Calculated properties

Crystal & Symmetry & Theory & Result \\
\hline
rhombohedral Sn$_{2}$InK$_{6}$ & No. 166 & r²SCAN & unit cell volume (hexagonal axes, Z = 3) 1163 Å³; volume per atom 43.08 Å³ \\
rhombohedral SnGeSeTe & No. 160 & rVV10 & unit cell volume (hexagonal axes) 700.2 Å³; number of formula units Z 6 \\